Calculated properties

When AlB2-type MgB2 in P6/mmm is calculated with DFT-PBEsol, the conventional cell volume is 28.45 Å³, the number of formula units Z is 1 and the volume per atom is 9.483 Å³.
When GaAgP2Se6 in #5 is calculated with HSE06+D3(BJ), the volume of the conventional unit cell (Z = 2) is 449.0 Å³ and the volume per atom is 22.45 Å³.
When TmPt2 in Fd-3m is calculated with DFT-r2SCAN, the volume of the unit cell (Z = 8) is 436.3 Å³.
We ran SevenNet-l3i5 (machine-learned potential) on Ba2CaSeO6 in Fm-3m and found that its conventional cell volume (40 atoms) is 573.7 Å³.
We ran DFT-PBEsol on AlGaSb2 in #156 and found that its volume of the unit cell is 115.4 Å³ and its number of atoms in the cell is 4.
When SnNbTaO6 in #8 is calculated with SevenNet-l3i5 (machine-learned potential), the volume of the unit cell (18 atoms) is 269.9 Å³ and the volume per atom is 15.00 Å³.
We ran SevenNet-0 (machine-learned potential) on HfFeSb2 in #164 (remark: doubtful: it relaxed to a cell whose proportions differ from the given one's by over 8%) and found that its cell volume is 83.27 Å³, its number of formula units Z is 1 and its volume per atom is 20.82 Å³.
When SrAl3Ga in I-4m2 is calculated with DFT-PBE, the conventional cell volume is 224.8 Å³ and the number of atoms in the cell is 10.
When CrMnLa2O6 in #14 is calculated with r²SCAN+U, the cell volume V (20 atoms) is 240.4 Å³.
We ran r²SCAN+SOC on In2Ag3Au4 in #12 and found that its cell volume V is 326.0 Å³ and its number of atoms in the cell is 18.
When TiFeCl5 in #12 is calculated with r²SCAN+U+rVV10, the conventional cell volume (28 atoms) is 646.2 Å³.
When CsRbH2BrCl3 in C2 is calculated with DFT-r2SCAN, the cell volume (16 atoms) is 474.8 Å³.